Task: estimate the r2SCAN meta-GGA result for Sn2CuSb (space group R-3m).
Answer: unit-cell volume (hexagonal axes) 285.9 Å³ and number of formula units Z 3

Q: What does r2SCAN meta-GGA give for Sr24TaNb15O64 (space group R3m)?
A: The unit cell volume (hexagonal axes) is 4892 Å³ and the number of atoms in the cell is 312.

Task: estimate the DFT (PBE) result for Sn5MgBa (space group Cc).
Answer: conventional cell volume 1008 Å³ and number of atoms in the cell 28

Task: estimate the r2SCAN meta-GGA result for In4Ag4Ba3 (space group Immm).
Answer: cell volume V (Z = 2) 659.3 Å³

Q: What does r2SCAN meta-GGA give for Hg2MgSe3 (space group Cm)?
A: The cell volume V is 340.6 Å³ and the number of atoms in the cell is 12.

Q: What does HSE06 hybrid DFT give for KMgAl3N4 (space group P-1)?
A: The unit cell volume is 427.3 Å³ and the number of formula units Z is 4.

Q: What does DFT (PBEsol) give for Ru2MoTi (space group P4/mmm)?
A: The unit cell volume is 56.97 Å³, the number of formula units Z is 1 and the volume per atom is 14.24 Å³.

Q: What does r2SCAN meta-GGA give for Pd3Ba2P3 (space group Immm)?
A: The unit cell volume is 664.9 Å³ and the number of atoms in the cell is 32.

Q: What does r²SCAN+D3(BJ) give for Cu2Ir5 (space group Immm)?
A: The unit-cell volume is 187.3 Å³ and the number of formula units Z is 2.

Task: estimate the HSE06 hybrid DFT result for ordered In0.125Ga0.375Al0.5As (space group C2).
Answer: cell volume V (32 atoms) 753.0 Å³ and volume per atom 23.53 Å³

Task: estimate the r²SCAN+rVV10 result for MgLi2O2 (space group P63/mmc).
Answer: volume of the conventional unit cell (10 atoms) 93.10 Å³

Task: estimate the GFN1-xTB (tight binding) result for SnGe6C (space group P3m1).
Answer: cell volume 174.5 Å³ and number of atoms in the cell 8

Task: estimate the DFT (PBEsol) result for Na9AsTe3 (space group Pm-3m).
Answer: unit cell volume 376.1 Å³, number of formula units Z 1 and volume per atom 28.93 Å³

Q: What does r2SCAN meta-GGA give for In2Ca (space group P63/mmc)?
A: The volume of the unit cell (6 atoms) is 162.1 Å³.

Task: estimate the r2SCAN meta-GGA result for Bi2Sr2O5 (space group Pnma).
Answer: unit-cell volume (Z = 4) 682.9 Å³ and volume per atom 18.97 Å³

Q: What does r2SCAN meta-GGA give for TiPd2Al3 (space group P4/mmm)?
A: The unit cell volume is 89.16 Å³ and the number of formula units Z is 1.